Simulation summary

Q: What does r²SCAN give for type-I clathrate Na₄Si₂₃?
A: The unit-cell volume is 1061 Å³ and the number of atoms in the cell is 54.

Q: What does PET-MAD-S 1.6 (machine-learned potential) give for AgCu₂SbS₄ in I-42m?
A: The volume of the unit cell (Z = 2) is 333.6 Å³.

Q: What does HSE give for Mg₅Y in Cmmm?
A: The cell volume (12 atoms) is 295.2 Å³.

Q: What does r²SCAN give for LaPd₂Cu₃ in Cmmm?
A: The volume of the conventional unit cell (Z = 2) is 198.2 Å³ and the volume per atom is 16.52 Å³.

Q: What does AM05 give for In₅BP₆ in C2/m?
A: The cell volume (Z = 2) is 466.6 Å³.

Q: What does r²SCAN give for CoRh₄Ge₂ in P4/mmm?
A: The cell volume (Z = 1) is 99.05 Å³.

Q: What does GGA-PBEsol give for Sn2O in P-3m1?
A: The volume of the unit cell is 56.55 Å³ and the number of formula units Z is 1.

Q: What does r²SCAN give for YNiGa in Pnma?
A: The volume of the conventional unit cell is 213.8 Å³ and the number of formula units Z is 4.

Task: estimate the r²SCAN result for Zn2BeO3 in P42/mnm.
Answer: conventional cell volume (24 atoms) 247.2 Å³ and volume per atom 10.30 Å³

Q: What does MACE-MPA-0 (machine-learned potential) give for La₈AsP₃Sb₄ in I4/mmm?
A: The unit cell volume is 1019 Å³ and the number of formula units Z is 2.

Q: What does r²SCAN give for Ti₂V₄Ge₃C₃ in C2/c?
A: The conventional cell volume is 585.6 Å³ and the number of formula units Z is 4.

Q: What does PBE0 give for K₂TaNbO₆ in Fm-3m?
A: The cell volume V is 505.7 Å³, the number of formula units Z is 4 and the volume per atom is 12.64 Å³.

Q: What does HSE give for Mg3Zn15Ge2F40 in P1?
A: The cell volume V is 721.2 Å³ and the number of formula units Z is 1.

Task: estimate the WC result for cubic K₂SnCl₆.
Answer: unit-cell volume 960.0 Å³ and number of atoms in the cell 36

Task: estimate the GGA-PBEsol result for MoSiO₄ in Cmmm.
Answer: unit cell volume 111.6 Å³ and number of formula units Z 2

Task: estimate the r²SCAN result for CsAu3Te2 in P63/mmc.
Answer: unit cell volume (12 atoms) 484.2 Å³

Task: estimate the revPBE result for InGaAl₂N₄ in P3m1.
Answer: unit cell volume 100.0 Å³ and number of atoms in the cell 8

Task: estimate the vdW-DF3-opt2 result for CaWO4 in I41/a.
Answer: unit cell volume (Z = 4) 310.3 Å³

Q: What does r²SCAN give for Ta₃CdP₂S₂ in P-3m1?
A: The cell volume (Z = 2) is 290.6 Å³ and the volume per atom is 18.16 Å³.

Task: estimate the r²SCAN result for Ba₃BiZr₂O₉ in P-3m1.
Answer: unit cell volume 232.7 Å³, number of atoms in the cell 15 and volume per atom 15.51 Å³

Task: estimate the PET-MAD-S 1.6 (machine-learned potential) result for ThCr2Si2-type BaRh₂As₂ in I4/mmm.
Answer: unit cell volume 214.9 Å³ and number of formula units Z 2

Task: estimate the r²SCAN result for Sc₆SeS₃ in P2₁/m.
Answer: volume of the unit cell 392.6 Å³, number of formula units Z 2 and volume per atom 19.63 Å³

Task: estimate the r²SCAN result for Pa₃Zr₂N₅ in R-3m.
Answer: cell volume V (hexagonal axes) 414.0 Å³ and number of formula units Z 3

Task: estimate the GGA-PBEsol result for hcp Mg in P6₃/mmc (remark: doubtful).
Answer: cell volume V (2 atoms) 44.95 Å³

Q: What does HSE give for ZnAl2GeN4 in Pm?
A: The unit cell volume (Z = 1) is 87.19 Å³ and the volume per atom is 10.90 Å³.

Task: estimate the vdW-DF2 result for Mo₂W₂Se₃S₅ in Cm.
Answer: conventional cell volume (24 atoms) 512.5 Å³ and volume per atom 21.35 Å³

Q: What does PBE+D3(BJ) give for CrSe₃ in Ama2 (remark: doubtful)?
A: The unit cell volume (16 atoms) is 373.3 Å³.

Q: What does GGA-PBEsol give for HgPbSe2 in P-4m2?
A: The cell volume is 135.1 Å³, the number of atoms in the cell is 4 and the volume per atom is 33.78 Å³.

Task: estimate the r²SCAN result for CeNi₄Tl in F-43m.
Answer: unit cell volume 354.5 Å³ and number of atoms in the cell 24

Task: estimate the SOGGA result for FrAgSnF₆ in P312.
Answer: unit cell volume 197.3 Å³ and number of formula units Z 1

Q: What does r²SCAN give for Co₂Al₃ in I4/mmm?
A: The volume of the conventional unit cell (10 atoms) is 121.8 Å³.

Task: estimate the WC result for LiZrRhGe in F-43m.
Answer: volume of the unit cell 239.1 Å³, number of formula units Z 4 and volume per atom 14.94 Å³